According to DFT (r2SCAN), NdTaO₄ (C2/c) has a frequency of the strongest IR mode of 555 cm-1, an integrated molar absorption coefficient of the strongest IR band of 1366 km/mol, a sum of IR intensities of 5991 km/mol and a highest polar longitudinal optical phonon frequency of 831 cm-1.

According to r²SCAN+rVV10 and r²SCAN, SrCa2As2 (P-3m1) has a frequency of the strongest IR mode of 212 cm-1, an integrated molar absorption coefficient of the strongest IR band of 704 km/mol, a sum of IR intensities of 1343 km/mol and a highest polar longitudinal optical phonon frequency of 255 cm-1.

At the r²SCAN+rVV10 and r²SCAN level, Cu₂Ga₂Te₃Se (C2) shows a frequency of the strongest IR mode of 222 cm-1, an integrated molar absorption coefficient of the strongest IR band of 320 km/mol, a sum of IR intensities of 982 km/mol and a highest polar longitudinal optical phonon frequency of 238 cm-1.

At the r²SCAN and HSE06 level, HgRhF6 (R-3) shows a frequency of the strongest IR mode of 553 cm-1, an integrated molar absorption coefficient of the strongest IR band of 1240 km/mol, a sum of IR intensities of 2302 km/mol and a highest polar longitudinal optical phonon frequency of 650 cm-1.

At the r²SCAN+U and HSE06 level, NiSeO₄ (Cmcm) shows a frequency of the strongest IR mode of 746 cm-1, an integrated molar absorption coefficient of the strongest IR band of 815 km/mol, a sum of IR intensities of 2839 km/mol and a highest polar longitudinal optical phonon frequency of 955 cm-1.